compound; space group; functional; result
Te3 Zr1; P21/m, No. 11; r²SCAN+rVV10; "unit cell volume 236.1 Å³; number of atoms in the cell 8"
Ba3 Fe1 H2 Mn1 O7; P1, No. 1; r²SCAN+rVV10; "unit cell volume 182.0 Å³; number of formula units Z 1"
Cr1 I8 Li6; I4/mmm, No. 139; r²SCAN+U+rVV10; "unit cell volume 839.4 Å³; number of formula units Z 2"
Ba2 La2 Mg1 O12 Zr3; P1, No. 1; r2SCAN meta-GGA; unit cell volume (20 atoms) 281.6 Å³
Cr2 Cu1 S4; P21/m, No. 11; DFT (PBE); "unit cell volume 231.6 Å³; number of atoms in the cell 14; volume per atom 16.54 Å³"
Ba2SrCaCd; P4/mmm; r²SCAN+SOC; unit cell volume (5 atoms) 278.1 Å³
TiSTe; P2/m; r²SCAN+rVV10; unit cell volume (Z = 2) 140.6 Å³
Ag1 B1 F4; Cmcm, No. 63; r2SCAN meta-GGA; "unit cell volume (Z = 4) 320.6 Å³; volume per atom 13.36 Å³"
ordered PbZr0.5Ti0.5O3; P4/mmm, No. 123; DFT-LDA; "unit cell volume 127.7 Å³; number of atoms in the cell 10"
Pt1 Se2 Te2 Zr1; C2/m, No. 12; optB88-vdW; "unit cell volume 317.0 Å³; number of formula units Z 2"
LuCoMnSi2; I-4m2; PET-OMat-S (machine-learned potential); unit cell volume (Z = 2) 147.8 Å³
2H delafossite CuCrO2; -; r²SCAN+U; "unit cell volume 87.44 Å³; number of atoms in the cell 8"
Y6Hg2AlIn3; I4mm; r²SCAN+SOC; "unit cell volume 614.6 Å³; number of formula units Z 2"
Heusler LiPd2Ge; Fm-3m; PET-MAD-S 1.6 (machine-learned potential); "unit cell volume 219.0 Å³; number of atoms in the cell 16"
U2Ir3Si5; Ibam; r2SCAN meta-GGA; "unit cell volume 671.2 Å³; number of atoms in the cell 40"
Lu1 O4 U1; R-3m, No. 166; r2SCAN meta-GGA; "unit cell volume (hexagonal axes) 224.3 Å³; number of formula units Z 3"